Calculated properties

compound  symmetry  theory  result
MoV$_2$Si  Ama2, orthorhombic  PBEsol  volume of the unit cell (16 atoms) 210.6 Å³
6H-PbI$_2$  -  rev-vdW-DF2  volume of the unit cell 382.0 Å³; number of atoms in the cell 9
Ga$_4$BP$_5$  R3m, rhombohedral  HSE06  volume of the unit cell (hexagonal axes, 30 atoms) 558.5 Å³
HfThO$_4$  I4$_1$/a, tetragonal  r2SCAN  volume of the unit cell 322.3 Å³; number of formula units Z 4